[r²SCAN] Lu3CuAu2In3 (P-62m): cell volume V (9 atoms) = 189.0 Å³, volume per atom = 21.00 Å³
[HSE06] PbGe2Te3 (Cm): cell volume V = 368.4 Å³, number of formula units Z = 2
[PBEsol] SiSn (P3m1): cell volume V = 161.4 Å³, number of formula units Z = 3
[PET-OMAD-S (machine-learned potential)] anti-CdI2-type Ti2O (P-3m1): cell volume V (Z = 1) = 35.63 Å³
[r²SCAN] RhIrBe2 (I4/mmm): cell volume V = 170.9 Å³, number of atoms in the cell = 16
[PBE] Ca6TiO8 (Fm-3m): cell volume V (60 atoms) = 852.7 Å³
[PBEsol] HfCoP (P-6m2): cell volume V (Z = 1) = 41.86 Å³, volume per atom = 13.95 Å³
[PBE+D3(BJ)-ATM] In2Ga2P3As (Cmm2): cell volume V (16 atoms) = 376.2 Å³
[r2SCAN+rVV10] ScC2N3Te (Pmma): cell volume V = 282.9 Å³, number of formula units Z = 2
[PET-MAD-S 1.6 (machine-learned potential)] InB4N3P2 (Imm2): cell volume V (20 atoms) = 204.0 Å³, volume per atom = 10.20 Å³
[PET-MAD-S 1.6 (machine-learned potential)] HfZrSe4 (P-4m2): cell volume V = 145.4 Å³, number of atoms in the cell = 6
[SG4] TaW2 (Cmcm): cell volume V = 195.6 Å³, number of formula units Z = 4
[PBE] CrVO4 (Cmmm): cell volume V (12 atoms) = 117.9 Å³
[SevenNet-0 (machine-learned potential)] Fe3CoNi2 (P4/mmm): cell volume V = 67.69 Å³, number of formula units Z = 1
[PET-OMat-S (machine-learned potential)] Ir2SnPb (P-6m2): cell volume V (4 atoms) = 83.22 Å³
[vdW-DF2] HgPbS2 (P4/mmm): cell volume V = 109.0 Å³, number of atoms in the cell = 4, volume per atom = 27.24 Å³
[PBEsol] pyrite FeS2: cell volume V = 150.8 Å³, number of atoms in the cell = 12
[r2SCAN+U] BaMo4O8(PO4)2 (I-42m): cell volume V = 628.8 Å³, number of atoms in the cell = 46, volume per atom = 13.67 Å³
[r²SCAN] In2VAsO8 (Amm2): cell volume V (Z = 2) = 321.7 Å³, volume per atom = 13.40 Å³
[PBEsol] CoFe (P21/m): cell volume V (Z = 2) = 44.10 Å³, volume per atom = 11.03 Å³
[r²SCAN] SrSiO3 (Pm-3m): cell volume V = 48.95 Å³, number of formula units Z = 1
[HSE06] W5MoNi2 (P-4m2): cell volume V (8 atoms) = 115.6 Å³, volume per atom = 14.44 Å³
[r²SCAN] K3NbO(PO4)2 (P21/c): cell volume V = 897.6 Å³, number of formula units Z = 4
[PET-OMAD-S (machine-learned potential)] rhombohedral Sb: cell volume V (hexagonal axes, 6 atoms) = 178.6 Å³
[PET-OMat-S (machine-learned potential)] HfTaCo6Al4 (Pmm2): cell volume V = 155.2 Å³, number of atoms in the cell = 12
[r²SCAN] ZnCdC2O6 (R-3): cell volume V (hexagonal axes) = 312.4 Å³, number of atoms in the cell = 30
[MACE-MPA-0+D3(BJ) (machine-learned potential)] Si2ZrTiO8 (Cmm2): cell volume V = 231.6 Å³, number of formula units Z = 2, volume per atom = 9.649 Å³
[r2SCAN+D4] Ag3Cu2 (R-3m): cell volume V (hexagonal axes, 15 atoms) = 223.5 Å³
[BEEF-vdW] SnZnTe2 (P3m1): cell volume V (Z = 2) = 297.7 Å³
[PET-MAD-S 1.6 (machine-learned potential)] TaC (P63/mmc): cell volume V (Z = 2) = 51.96 Å³
[r²SCAN] AgAlGeO4 (R3c): cell volume V (hexagonal axes) = 2429 Å³, number of formula units Z = 18
[HSE06] LaAu2Pt3 (Cmmm): cell volume V (Z = 2) = 235.1 Å³, volume per atom = 19.59 Å³